Simulation summary

When C4H20Cl6Ir2O6 (No. 2) is calculated with SevenNet-0+D3(BJ) (machine-learned potential), the conventional cell volume (Z = 1) is 420.2 Å³.
We ran r²SCAN+U on Co3CuO4 (No. 12) and found that its volume of the conventional unit cell is 155.8 Å³ and its number of atoms in the cell is 16.
When CuS6 (No. 5) is calculated with GGA-PBE, the conventional cell volume (28 atoms) is 1046 Å³.
We ran r²SCAN on Si4SeS7 (No. 5) and found that its volume of the unit cell is 1182 Å³, its number of formula units Z is 4 and its volume per atom is 24.63 Å³.
When GaN (No. 42) is calculated with rVV10, the volume of the unit cell is 115.6 Å³ and the number of formula units Z is 4.
We ran r²SCAN+rVV10 on In5AgPo8 (No. 111) and found that its cell volume V (14 atoms) is 525.1 Å³.
When Ni7Sb2As6 (No. 164) is calculated with r²SCAN, the cell volume is 233.2 Å³, the number of formula units Z is 1 and the volume per atom is 15.55 Å³.
We ran r²SCAN+rVV10 on NaSbBr2Cl4 (No. 84) and found that its volume of the conventional unit cell (16 atoms) is 439.4 Å³ and its volume per atom is 27.46 Å³.
When LuF3 (P63/mmc) is calculated with GGA-PBEsol, the unit-cell volume (8 atoms) is 87.64 Å³.
When RbAu3Se2 (P-3m1) is calculated with r²SCAN, the unit cell volume (6 atoms) is 177.9 Å³.
When FeNi3Si2O8 (Pmc21) is calculated with PBE+U, the volume of the unit cell (Z = 2) is 299.3 Å³.
When MnFe2Co8Ni (Cmm2) is calculated with MEAM (force field), the unit cell volume is 270.7 Å³ and the number of atoms in the cell is 24.
When W3N2 (No. 166) is calculated with DFT-LDA, the cell volume V (hexagonal axes, Z = 3) is 166.3 Å³ and the volume per atom is 11.09 Å³.
We ran DFT-LDA on AlGa3N4 (No. 8) and found that its unit cell volume is 175.4 Å³ and its number of atoms in the cell is 16.
When Sn2SeTe (No. 166) is calculated with GGA-PBE, the cell volume V (hexagonal axes, 12 atoms) is 368.3 Å³.
When SnAl2BaO6 (No. 155) is calculated with SevenNet-l3i5 (machine-learned potential), the conventional cell volume (hexagonal axes) is 342.7 Å³ and the number of formula units Z is 3.
We ran GGA-PBE on wilkmanite (Ni3Se4) (No. 12) and found that its volume of the unit cell (14 atoms) is 238.8 Å³.
When Pb3Sn (No. 156) is calculated with DFT-LDA, the cell volume V (Z = 1) is 150.9 Å³.
When TaTiGe (No. 129) is calculated with r²SCAN+SOC, the unit cell volume is 102.1 Å³ and the number of formula units Z is 2.
When SnZrHfS6 (No. 8) is calculated with r²SCAN+D3(BJ), the unit cell volume (18 atoms) is 411.8 Å³.
When CrTaC2 (No. 187) is calculated with CHGNet 0.3.0 (machine-learned potential), the unit cell volume (Z = 1) is 46.20 Å³.
We ran rVV10 on GeF4 (No. 15) (remark: doubtful: two programs disagree under rVV10) and found that its cell volume V is 285.5 Å³ and its number of atoms in the cell is 20.
When FeMgFrF6 (No. 74) is calculated with r²SCAN+U, the volume of the unit cell (Z = 4) is 561.6 Å³ and the volume per atom is 15.60 Å³.
We ran SevenNet-l3i5 (machine-learned potential) on BaLa2ZnO5 (I4/mcm) and found that its unit-cell volume is 565.5 Å³, its number of formula units Z is 4 and its volume per atom is 15.71 Å³.